With r²SCAN+rVV10, we obtain for I4/mcm Pt3Ge(112) on Im-3m W(110) an ideal work of separation of 4.98 J m⁻², a minimum distance across the interface d_min of 2.64 angstrom and a contact potential difference Φ(Pt₃Ge) − Φ(W) of 0.188 eV.
Calculations on BaIn2Al (Cmcm) with DFT-r2SCAN yield an average imaginary part of the interband relative permittivity (800–2500 nm) of 31.
With PBEsol+DMFT at 600 K with a fixed double counting, we obtain for TaCo6Ni (P4/mmm) (double counting: fixed, bands: pbesol, kelvin: 600) a minimum of the magnetic-ion character at the VBM and at the CBM (DMFT, 0 if gapless or if the gap is set by a wide band) of 0.00 %.
Calculations on YbAuBi (P6₃mc) with r²SCAN+rVV10 yield an abs. cross section per particle volume (small sphere in water, 400–700 nm) of 8.8 μm²/μm³ and an abs. cross section per particle volume (small sphere in water, 700–1350 nm) of 4.6 μm²/μm³.
With r²SCAN+rVV10 with HSE06 band edges, we obtain for a Va_N center in Zn(N₃)₂ (P2₁/c) (Wyck. 4e, frac. coords [0.41, 0.57, 0.82]) a transition level ε(+1/0) measured from the VBM of 3.29 eV, a transition level ε(+1/0) measured down from the CBM of 1.62 eV, a transition level ε(0/-1) measured from the VBM of 3.77 eV and a transition level ε(0/-1) measured down from the CBM of 1.13 eV.
Calculations on Sr3Ru2Sn7 (Cmmm) with DFT-r2SCAN yield an abs. cross section per particle volume (small sphere in water, 400–700 nm) of 18 μm²/μm³ and an abs. cross section per particle volume (small sphere in water, 700–1350 nm) of 7.2 μm²/μm³.
With PET-OMat-S (machine-learned potential), we obtain for IrCoGeSi (Pmn21) (remark: doubtful: it relaxed to a cell whose proportions differ from the given one's by over 8%) a lowest q = 0 optical phonon frequency ν_opt (minus sign if imaginary) of 86.82 cm-1.
With HSE06+D3(BJ), we obtain for ScHBrI (R3m) a heat of formation of -1.6 eV/atom.
With r²SCAN+rVV10, we obtain for CsAgPb2Cl7 (I-4m2) an abs. cross section per particle volume (small sphere in water, 400–700 nm) of 5.6 μm²/μm³ and an abs. cross section per particle volume (small sphere in water, 700–1350 nm) of 12 μm²/μm³.
With DFT-HSE06, we obtain for CdSiTeO₆ (P312) a density of 5.888 g/cc, an average nearest-neighbor distance of 1.867 angstrom, a cell parameter a of 4.911 angstrom, a c lattice constant of 4.915 angstrom and an average Si-site bond length (6 nearest neighbors) of 1.794 angstrom.
In experiments on AuAl (distorted MnP (B31) type, P21/m), the density is 11 g/cm³ (X-ray density, Guinier X-ray diffraction). With DFT-r2SCAN, we obtain for AuAl (Pnma) a density of 10.77 g/cc, a decomposition energy (negative if stable) of 5 meV per atom, a cohesive energy of the solid of 3.91 eV/atom and a DOS at EF of 0.23 per eV per atom.
Calculations on ThPd (Cmcm) with DFT-r2SCAN yield a net spin moment of 0.0 μ_B/atom.
Calculations on In₆AlSb₇ (R3m) with DFT-r2SCAN yield a calculated direct gap Eg,dir of 0.228 eV.
Experimentally, Li2Ti2O5 (cubic) has a density of 3.5 g/cm³. With DFT-r2SCAN, we obtain for Li₂Ti₂O₅ (C2/m) an energy above hull (E_hull) of 75 meV per atom, a cohesive energy of the solid of 5.92 eV/atom and a density of 2.78 g/cc.
Calculations on LaPd₅In₂ (Immm) with DFT-r2SCAN (remark: metallic, and in good metals electrons carry most of the heat) yield a B/G of 6.66, a P-wave velocity VP of 3.72 km/s, a transverse wave speed cT of 1.32 km/s, an average speed of sound of 1.50 km/s, a Debye temperature (ΘD) of 165 K and a glass limit of κ_lat of 0.49 W/m-K.
Calculations on LaMnCoC₂ (I4̄m2) with r²SCAN with spin–orbit coupling yield a magnetic anisotropy energy density of 0.50 MJ/m³ and a MCA energy of 0.19 meV per magnetic atom.
Calculations on a neutral Ga_Eu center in EuGa₄ (I4/mmm) (25-atom simulation cell) with DFT-PBEsol yield a degree of spin polarisation around EF of 68.68 %, a cell spin magnetic moment of 27.37 μB and a maximum spin magnetic moment on a single atom of 6.801 μB.
Calculations on a Sᵢ center in Hf₃GeN (Cmcm) with DFT-r2SCAN (remark: with one N atom pushed out of its site) yield a relaxation volume of one S interstitial of 22.2 Å³.
With DFT-r2SCAN, we obtain for Sr₂MnCrN₄ (Pmmn) a hole mass along the b-axis of 1.0 m₀, a hole eff. mass (a direction) of 2.1 m₀ and a hole effective mass along the c axis of 3.2 m₀.
Calculations on the (100) Sr₃Sn₂O₇ surface (Cmcm) (O-terminated, with Sr beneath, from the bulk band edges) with DFT-HSE06 yield a CBM depth below vacuum of 1.3 eV.
With r²SCAN+rVV10, we obtain for HgIn₄As₄Se (R3m) (T/K = 600) a lattice thermal conductivity along the a axis of 1.5 W/m-K, a b-direction phonon thermal conductivity kph of 1.5 W/m-K and a c-axis lattice thermal conductivity of 0.57 W/m-K.
With DFT-r2SCAN, we obtain for Ru₂Co₂Ni (P2/m) a lowest q = 0 optical phonon frequency ν_opt (minus sign if imaginary) of 83.84 cm-1.
Calculations on MnPd₄Al (Cmmm) with DFT-r2SCAN yield a ρλ product along the least favorable axis of 24.6 ×10⁻¹⁶ Ω m².
Calculations on Ca₄Ta₆O₁₉ (I23) with DFT-r2SCAN yield an unsigned quadrupole coupling constant (QCC) of Ta of 1575 MHz and a maximum tantalum nuclear quadrupole resonance (NQR) frequency of 308 MHz.